{"compound": "C₆H₅AlO₆P₂", "space_group": "P2₁/c", "method": "r²SCAN+rVV10", "energy above hull (E_hull) [meV atom⁻¹]": 106, "cohesive energy per atom [eV atom⁻¹]": 5.46, "calculated density [g/cm³]": 2.13}
{"compound": "K2TlPdF6", "space_group": "C2/m", "method": "r2SCAN", "energy above hull (E_hull) [meV atom⁻¹]": 73, "cohesive energy per atom [eV atom⁻¹]": 3.54, "calculated density [g/cm³]": 4.73, "formation energy E_f calculated with spin–orbit coupling (SOC) [eV atom⁻¹]": -2.207}
{"compound": "EuO2", "space_group": "C2/m", "method": "r2SCAN", "energy above hull (E_hull) [meV atom⁻¹]": 0.0, "cohesive energy per atom [eV atom⁻¹]": 5.27, "calculated density [g/cm³]": 7.43}
{"compound": "Dy₃S₆Sm", "space_group": "P2₁/m", "method": "r2SCAN", "remark": "4f levels left out", "energy above hull (E_hull) [meV atom⁻¹]": 0.0, "calculated density [g/cm³]": 5.88}
{"compound": "F₂O₅Sb₄", "space_group": "P2₁/c", "method": "r²SCAN+rVV10", "energy above hull (E_hull) [meV atom⁻¹]": 45, "cohesive energy per atom [eV atom⁻¹]": 4.15, "calculated density [g/cm³]": 5.18, "formation energy E_f calculated with spin–orbit coupling (SOC) [eV atom⁻¹]": -1.661}
{"compound": "InKP₂S₇", "space_group": "C2", "method": "r²SCAN+rVV10", "energy above hull (E_hull) [meV atom⁻¹]": 0.0, "cohesive energy per atom [eV atom⁻¹]": 3.57, "calculated density [g/cm³]": 2.70, "lab value": "InKP2S7 (phase not stated): density 2.686 g/cm³ (single crystal, calculated from X-ray cell)"}
{"compound": "Ga₂S₄Sb", "space_group": "I4/m", "method": "r²SCAN+rVV10", "energy above hull (E_hull) [meV atom⁻¹]": 103, "cohesive energy per atom [eV atom⁻¹]": 3.58, "calculated density [g/cm³]": 3.96, "formation energy E_f calculated with spin–orbit coupling (SOC) [eV atom⁻¹]": -0.553}
{"compound": "Ba₂Ca₃Sr₄", "space_group": "Fmmm", "method": "r2SCAN", "energy above hull (E_hull) [meV atom⁻¹]": 29, "cohesive energy per atom [eV atom⁻¹]": 1.93, "calculated density [g/cm³]": 2.46}
{"compound": "NdSe₂ (neodymium diselenide)", "space_group": "P2₁/c", "method": "r²SCAN+rVV10", "remark": "4f levels left out", "energy above hull (E_hull) [meV atom⁻¹]": 0.0, "calculated density [g/cm³]": 6.76}
{"compound": "MnO₁₂P₃TiZn", "space_group": "Cc", "method": "r²SCAN+U", "energy above hull (E_hull) [meV atom⁻¹]": 31, "calculated density [g/cm³]": 3.47}
{"compound": "CaNp₃O₁₂Rb₂", "space_group": "C2/m", "method": "r²SCAN+U", "energy above hull (E_hull) [meV atom⁻¹]": 81, "calculated density [g/cm³]": 5.43}
{"compound": "Li₄MnO₁₂W₃", "space_group": "P2", "method": "r²SCAN+U", "energy above hull (E_hull) [meV atom⁻¹]": 60, "calculated density [g/cm³]": 6.21}
{"compound": "HgC₄N₃H₅Cl₂", "space_group": "P2₁/m", "method": "r²SCAN+rVV10", "energy above hull (E_hull) [meV atom⁻¹]": 184, "cohesive energy per atom [eV atom⁻¹]": 4.27, "calculated density [g/cm³]": 3.37, "formation energy E_f calculated with spin–orbit coupling (SOC) [eV atom⁻¹]": -0.246}
{"compound": "C₂Cl₄N₃P", "space_group": "Cmcm", "method": "r²SCAN+rVV10", "energy above hull (E_hull) [meV atom⁻¹]": 161, "cohesive energy per atom [eV atom⁻¹]": 4.15, "calculated density [g/cm³]": 2.09}
{"compound": "AsAu₂BiNa₄", "space_group": "Amm2", "method": "r2SCAN", "energy above hull (E_hull) [meV atom⁻¹]": 11, "cohesive energy per atom [eV atom⁻¹]": 2.55, "calculated density [g/cm³]": 6.49, "formation energy E_f calculated with spin–orbit coupling (SOC) [eV atom⁻¹]": -0.499}
{"compound": "C₂H₆N₄O₄PRb", "space_group": "Fdd2", "method": "r²SCAN+rVV10", "energy above hull (E_hull) [meV atom⁻¹]": 21, "cohesive energy per atom [eV atom⁻¹]": 4.58, "calculated density [g/cm³]": 2.41}
{"compound": "Br₃Cu₂F", "space_group": "C2/m", "method": "r²SCAN+U+rVV10", "energy above hull (E_hull) [meV atom⁻¹]": 88, "calculated density [g/cm³]": 4.70}
{"compound": "Br₂Cl₆Tl₃W", "space_group": "P1̄", "method": "r²SCAN+U+rVV10", "energy above hull (E_hull) [meV atom⁻¹]": 111, "calculated density [g/cm³]": 5.40}
{"compound": "LiMnS₂", "space_group": "Pnnm", "method": "r2SCAN", "energy above hull (E_hull) [meV atom⁻¹]": 0.0, "cohesive energy per atom [eV atom⁻¹]": 3.84, "calculated density [g/cm³]": 3.22}
{"compound": "Bi₃FO₁₄Se₅", "space_group": "P2₁", "method": "r2SCAN", "energy above hull (E_hull) [meV atom⁻¹]": 0.0, "cohesive energy per atom [eV atom⁻¹]": 3.72, "calculated density [g/cm³]": 5.59, "formation energy E_f calculated with spin–orbit coupling (SOC) [eV atom⁻¹]": -1.031}
{"compound": "A-site-ordered perovskite CaCu₃Mn₄O₁₂", "method": "r²SCAN+U", "energy above hull (E_hull) [meV atom⁻¹]": 0.0, "calculated density [g/cm³]": 5.70}
{"compound": "K₂NpSbSe₄", "space_group": "P2/m", "method": "r²SCAN+rVV10", "energy above hull (E_hull) [meV atom⁻¹]": 13, "cohesive energy per atom [eV atom⁻¹]": 3.84, "calculated density [g/cm³]": 5.27}
{"compound": "CaIrO3-type CoF₃Na", "method": "r²SCAN+U", "energy above hull (E_hull) [meV atom⁻¹]": 15, "calculated density [g/cm³]": 4.05}
{"compound": "AsGeKSe₃", "space_group": "P2₁/m", "method": "r²SCAN+rVV10", "energy above hull (E_hull) [meV atom⁻¹]": 95, "cohesive energy per atom [eV atom⁻¹]": 3.21, "calculated density [g/cm³]": 4.39}